Simulation summary

[r2SCAN meta-GGA] Ta2Nb5Ni6 (R-3m): plasma frequency = 2.71 eV, rms Fermi velocity = 1.96 ×10⁵ m/s, resistivity times mean free path = 14.4 ×10⁻¹⁶ Ω m², lowest plasma frequency = 2.63 eV, highest plasma frequency = 2.87 eV, resistivity times mean free path along best axis = 12.7 ×10⁻¹⁶ Ω m²
[r2SCAN meta-GGA] SrZr(BO3)2 (10-14) surface (R-3): surface energy = 0.86 J/m²
[r2SCAN+U] MnB4O7 (110) surface (Cmcm), B termination above O: surface energy = 0.53 J/m²
[r2SCAN meta-GGA] LaY2ZrO (P4/mmm): nearest neighbours (Y–O) = 2.37 Å, nearest neighbours (La–O) = 2.65 Å, nearest neighbours (La–Zr) = 3.35 Å
[Boltzmann equation in r2SCAN] LiYSiO4 (P21/c): share of the lattice thermal conductivity that is tunnelling between modes at 300 K by the Boltzmann equation in r2SCAN = 6.13 %, ratio of the best direction's lattice thermal conductivity to the worst's at 300 K by the Boltzmann equation in r2SCAN = 1.48, lattice thermal conductivity in r2SCAN at 300 K in the worst direction = 5.47 W/(m K), mean width of the phonons, as a share of their frequency, at 300 K by the Boltzmann equation in r2SCAN = 1.70 %, mean lattice thermal conductivity at 300 K by the Boltzmann equation in r2SCAN = 6.83 W/(m K)
[DFT (PBEsol)] NiAu2Zn3 (P4/mmm) (remark: without LO-TO splitting): top optical phonon = 219 cm⁻¹
[r2SCAN+rVV10] P-3m1 Ge2As2Te5(0001) on P63/mmc SrCuAs(0001): work of separation = 0.977 J/m², shortest distance across = 3.34 Å
[DFT (PBEsol)] HfZrO2Se2 (Pmm2): hole mass (harmonic mean over directions) = 0.432 m_e, shear modulus (Hill average) = 53.80 GPa, Young's modulus (Hill average) = 136.8 GPa, Poisson's ratio (Hill average) = 0.272, longitudinal speed of sound in a polycrystal = 5.140 km/s
[r2SCAN meta-GGA] ErCuAl (P-62m): states at the Fermi level = 0.58 per eV per atom
[N12] Ta4Mo3 (I4/mmm), hafnium replacing tantalum (Hf_Ta) (14-fold site), 1 in every 20 substituted (remark: doubtful: it includes the strain energy of another functional's geometry): substitution energy = 0.48 eV
[r2SCAN meta-GGA] Nb6GaSb (Pm-3): energy of formation = -0.28 eV per atom
[DFT (PBEsol)] CdZn4S5 (R3m), [0001]–[11-20] shear strain: +5.4%: lowest optical phonon at the zone centre (negative if imaginary) = 37.88 cm⁻¹
[r2SCAN meta-GGA] Sr3Sc4O9 (R3): r2SCAN gap without the coupling = 4.09 eV
[HSE06 with spin–orbit coupling] InMo3Se3 (P6_3/m), CB electrons: Seebeck coefficient at 300 K (doping 1e+20 per cm³) = -27 μV/K, Seebeck coefficient at 300 K (doping 1e+21 per cm³) = -16 μV/K
[r2SCAN meta-GGA] Ta3Nb4W2 (C2/m): electrons per atom (filled shells, Ta 5d) = 3.9, band centre from the Fermi level (filled shells, Ta 5d) = -1.85 eV, electrons per atom (filled shells, Nb 4d) = 4.3, band centre from the Fermi level (filled shells, Nb 4d) = -1.73 eV, electrons per atom (filled shells, W 5d) = 5.0, band centre from the Fermi level (filled shells, W 5d) = -2.11 eV
[r2SCAN meta-GGA] Ti2Ta3B6 (Cmmm): permittivity at 633 nm (ε1) = 1.9, permittivity at 633 nm (ε2) = 19
[r2SCAN meta-GGA] WV4 (I4/m), +1% isotropic strain within the (001) plane: volume = 14.0 Å³ per atom
[r2SCAN+rVV10] non-crystalline Hf32.4Lu7.1O30.2N30.2 (remark: a learned potential made the glass): electronic dielectric constant = 5.95, static dielectric constant = 27.9
[r2SCAN meta-GGA] MoTi5N6 (P4/mmm): energy of formation = -1.65 eV per atom
[r2SCAN meta-GGA] tetragonal SnO, migration of the magnesium interstitial, doubly positive (remark: r2SCAN's barrier changed by +0.50 eV from the smaller supercell to the larger, so it may not be converged in the cell's size): migration barrier (in all three dimensions) = 1.26 eV
[r2SCAN+rVV10] LaAlO3(10−10) covered by Tl(0001) (remark: this method failed a lab check: a work of adhesion's change between two substrates): work of separation = 0.50 J/m², work of adhesion (at most twice the metal's surface energy) = 0.50 J/m², contact angle = 86 degrees
[r2SCAN meta-GGA] Ti3Pt4Bi2Sb2 (I-42m): gap slope with pressure = 16.0 meV/GPa, calculated gap slope with log volume = -1.99 eV, calculated least direct gap slope with log volume = -1.47 eV, hydrostatic bulk modulus = 124 GPa
[r2SCAN meta-GGA] MgMn2AlGe2 (P4mm): mean Bader charge (Mg) = 1.59 e, mean Bader charge (Mn) = 0.25 e, mean Bader charge (Al) = 1.17 e, mean Bader charge (Ge) = -1.62 e
[r2SCAN0] diopside (CaMgSi2O6) (C2/c): static permittivity = 7.7 [experiment: static permittivity = 8.6 (diopside, at 1 MHz)]
[HSE06 hybrid DFT] InPaO3 (R3m), ISPIN = 1: energy of formation = -2.74 eV per atom
[r2SCAN meta-GGA] CaAuInAl (Amm2): states at the Fermi level = 0.28 per eV per atom
[r2SCAN+D3(BJ)] TiSe5 (Cmcm), +1.2% isotropic strain within the (010) plane: lattice constant a = 3.605 Å, lattice constant b = 13.35 Å, lattice constant c = 12.28 Å, density = 4.978 g/cm³, mean distance to the nearest neighbour = 2.496 Å, shortest distance from Ti to its first shell of neighbours = 2.625 Å
[r2SCAN meta-GGA] Chevrel-phase SrMo6S8: hydrostatic bulk modulus = 59.9 GPa
[r2SCAN meta-GGA] Na3Tb3ZrS8 (R-3m) (remark: 4f levels left out): calculated least direct gap = 2.18 eV
[mBEEF] Sc3As2S (Immm): density of states within about 0.2 eV of the Fermi level = 0.292 states/eV per atom
[r2SCAN meta-GGA] Ba2LuCmO6 (Fm-3m): net moment = 5 μB per formula unit, magnetisation = 0.36 T, spin polarisation at Fermi level = 100 %
[r2SCAN meta-GGA] La2NiScS5 (Cmc2_1): states at the Fermi level = 0.12 per eV per atom